First-principles data

Within DFT (r2SCAN), cubic Be4 Co1 Ga1 (F-43m, cubic) is found to have an energy above the hull (EAH) of 0.0 meV atom⁻¹, a cohesive energy of 3.98 eV per atom and a mass density of 5.20 g/cm³.
Within DFT (r2SCAN), Mo5Rh6Pd (Immm) is found to have a formation energy per atom of -0.15 eV per atom.
tetragonal Au1 Co2 Sn1 (P4/mmm, tetragonal) ((100) plane strained biaxially by +2%) was studied in DFT-PBEsol, where its V/N equals 14.3 Å³ per atom.
La3Zn2Sn (P-3m1) was studied in DFT (r2SCAN), where its formation energy per atom equals -0.51 eV per atom.
Within r2SCAN+rVV10, amorphous 43.6SiO2·21.2Al2O3·35.2HfO2 (remark: a learned potential made the glass) is found to have an average BEC of Al of 2.89 e, an average BEC of Hf of 4.50 e, an average BEC of O of -1.93 e and an average BEC of Si of 3.34 e.
Within DFT-PBEsol, the (10-10) face of hexagonal Al1 Nb1 Ni2 (P6_3/mmc, hexagonal) (slab thickness = 10.4 Å) is found to have an electronic density of states near the Fermi level (within about 0.2 eV) of 0.907 states/eV per atom.
Within DFT (LDA), monoclinic Bi1 Pb2 Sb1 Se5 (Cm, monoclinic) (using the Sn2BiSbSe5 cell parameters) is found to have a computed Eg (direct) of 0.471 eV.
1T-PtS2 was studied in r2SCAN+rVV10, where its mh (∥ ab) equals 0.80 mₑ and its hole effective mass along [001] equals 0.74 mₑ.